First-principles data

monoclinic Sc2LiTe4 [C2/m] was studied in r²SCAN+rVV10, where its enthalpy of formation equals -1.25 eV atom⁻¹. Within PBEsol, orthorhombic Nb2ZrSc3N6 [Cmcm] is found to have an enthalpy of formation of -1.88 eV atom⁻¹.